Simulation summary

With r2SCAN+rVV10, we obtain for tau-manganese aluminum in P4/mmm a unit cell volume of 26.68 Å³ and a number of atoms in the cell of 2.